First-principles data

NiO2 (Pnma)
functional: r²SCAN+rVV10
net magnetic moment: 0.00 μB per formula unit

Cs4CdAs14 (P21/c)
functional: r²SCAN+rVV10
net magnetic moment: 0.00 μB per formula unit

RbCoO2 (P42/m)
functional: r²SCAN+U
net magnetic moment: 0.8 μB per formula unit

Fe2CoPtB2 (#8)
functional: WC
remark: another spin order may be lower
net magnetic moment: 5.73 μB per formula unit

ZrV2Se4 (Cm)
functional: LDA
net magnetic moment: 0.06 μB per formula unit

Ag2MgSnSe4 (#111)
functional: r2SCAN
net magnetic moment: 0.00 μB per formula unit

LaFeRhSi2 (#119)
functional: r2SCAN
net magnetic moment: 0.00 μB per formula unit

AlW2VO8 (#13)
functional: r2SCAN
net magnetic moment: 0.00 μB per formula unit

PaFeSi2 (#62)
functional: r2SCAN
net magnetic moment: 0.00 μB per formula unit

CsHfTe2 (R-3m)
functional: r²SCAN+rVV10
net magnetic moment: 0.00 μB per formula unit

LiNbO3-type lithium tantalate
functional: r²SCAN+rVV10
net magnetic moment: 0.00 μB per formula unit

KBa2BiI2 (#166)
functional: r²SCAN+rVV10
net magnetic moment: 0.00 μB per formula unit

Na2PtS2 (#36)
functional: r²SCANh
net magnetic moment: 0.00 μB per formula unit

Sc3MgSi (#129)
functional: r2SCAN
remark: the magnetic order is undecided
net magnetic moment: 0.00 μB per formula unit

barium pentafluoroaluminate (#71)
functional: r2SCAN
net magnetic moment: 0.00 μB per formula unit

HfNbTi2O8 (#65)
functional: PBEsol
remark: another spin order may be lower
net magnetic moment: 0.77 μB per formula unit